GGA-PBE gives lanthanum oxysulfate (I-42m) a M_tot of 0.00 μB per formula unit.
r2SCAN meta-GGA gives K2CuF4 (P21/c) a M_tot of 1.00 μB per formula unit.
r2SCAN+rVV10 gives NaInAl2Te4 (I422) a M_tot of 0.00 μB per formula unit.
r2SCAN meta-GGA predicts that KLiBe2As2 (P4mm) has a M_tot of 0.00 μB per formula unit.
r2SCAN meta-GGA gives InWO3 (P-1) a M_tot of 0.00 μB per formula unit.
HSE06 hybrid DFT gives MgZn4Se5 (I-4) a M_tot of 0.00 μB per formula unit.
r2SCAN meta-GGA gives Mg6GeO8 (Fm-3m) a M_tot of 0.00 μB per formula unit.
r2SCAN+rVV10 gives RbIrTe2 (R-3m) a M_tot of 0.00 μB per formula unit.